Simulation summary

[DFT (r2SCAN)] AgMgAlF6 in P-31c: calculated band gap = 3.54 eV
[r²SCAN0] orthorhombic SiSe2: calculated band gap = 3.94 eV [observed: SiSe2 (phase not stated): band gap = 2.4 eV]
[DFT (r2SCAN)] Ta2Nb4Mo in P-1: calculated band gap = 0.00 eV
[hybrid DFT (HSE06)] LaBi3Ni4O12 in P1: calculated band gap = 0.46 eV
[r²SCAN+U+rVV10] Cs2CuBr2Cl2 in Cmce: calculated band gap = 1.27 eV
[hybrid DFT (HSE06)] K3TlBe2F8 in P-3m1: calculated band gap = 5.79 eV
[r²SCAN+rVV10] Co2NbTe3 in P21/m: calculated band gap = 0.00 eV
[hybrid DFT (HSE06)] Li2YPaSe4 in P2/m: calculated band gap = 0.00 eV